GGA-PBE run on Cd2Zn6SeS5Te2 in Cmm2 finished: cell volume (32 atoms) = 775.3 Å³
r²SCAN+rVV10 run on As₂Cl₃Hg₃Tl in Pbcm finished: cell volume (Z = 4) = 943.2 Å³
AM05 run on AlNaSe₂SnTe₂ in C2 finished: cell volume = 467.9 Å³, number of atoms in the cell = 14, volume per atom = 33.42 Å³
AM05 run on AlB2-type scandium diboride finished: cell volume = 29.43 Å³, number of formula units Z = 1